First-principles data

compound, space group, system, method, remark, result, observed
Ba4Bi2O, I4mm, temperature: 300, Boltzmann equation in the hybrid HSE06, -, "average κ_L at 300 K (HSE06, BTE) 1.20 W/(m K); HSE06 Boltzmann-transport lattice thermal conductivity κ_l along the poorest-conducting direction at 300 K 0.68 W/(m K); lattice thermal conductivity anisotropy ratio κ_max/κ_min at 300 K (BTE, HSE06) 2.15; mean frequency-normalised phonon linewidth at 300 K from HSE06 Boltzmann transport 3.80 %; fractional contribution of the wave-like channel to κ_ph at T = 300 K (BTE, HSE06 force constants) 9.30 %", -
cesium magnesium vanadium fluoride CsMgVF6, "Imma, #74", temperature: 300, Boltzmann equation in the hybrid HSE06, without scattering by spins, "average κ_L at 300 K (HSE06, BTE) 1.61 W/(m K); HSE06 Boltzmann-transport lattice thermal conductivity κ_l along the poorest-conducting direction at 300 K 1.47 W/(m K); lattice thermal conductivity anisotropy ratio κ_max/κ_min at 300 K (BTE, HSE06) 1.21", -
manganosite (manganese(II) oxide), -, temperature: 300, Boltzmann equation in the hybrid HSE06, without scattering by spins, "average κ_L at 300 K (HSE06, BTE) 12.81 W/(m K); HSE06 Boltzmann-transport lattice thermal conductivity κ_l along the poorest-conducting direction at 300 K 12.81 W/(m K); lattice thermal conductivity anisotropy ratio κ_max/κ_min at 300 K (BTE, HSE06) 1.00", thermal conductivity 11 W/(m K) (298 K)
Mg2Ga2S5, P-3m1, temperature: 300, Boltzmann equation in the hybrid HSE06+D3, -, "average κ_L at 300 K (HSE06, BTE) 11.54 W/(m K); HSE06 Boltzmann-transport lattice thermal conductivity κ_l along the poorest-conducting direction at 300 K 2.18 W/(m K); lattice thermal conductivity anisotropy ratio κ_max/κ_min at 300 K (BTE, HSE06) 7.43; mean frequency-normalised phonon linewidth at 300 K from HSE06 Boltzmann transport 1.26 %; fractional contribution of the wave-like channel to κ_ph at T = 300 K (BTE, HSE06 force constants) 1.66 %", -